Computed values

formula, space group, case, method, remark, result
monoclinic hafnium oxide, #14, lithium-nitrogen pair (Li_i–N_O), PBE0, some electrons of N_O–Li_i(-2) may be the host's own, metastable transition level above valence band (-1/-2) 6.01 eV
α-quartz germanium dioxide, -, hydrogen-silicon pair (H_i–Si_Ge), hybrid DFT (HSE06), -, metastable transition level above valence band (+1/0) 5.15 eV; metastable transition level below conduction band (+1/0) 0.32 eV
cubic yttrium oxide, #206, zirconium-zirconium pair (Zr_Y–Zr_Y), hybrid DFT (HSE06), -, metastable transition level above valence band (+2/+1) 4.87 eV; metastable transition level below conduction band (+2/+1) 0.79 eV; metastable transition level above valence band (+1/0) 4.79 eV; metastable transition level below conduction band (+1/0) 0.87 eV
bixbyite scandium oxide, -, fluorine-fluorine pair (F_O–F_O), DFT (r2SCAN), -, metastable transition level above valence band (+2/+1) 4.18 eV; metastable transition level above valence band (+1/0) 4.27 eV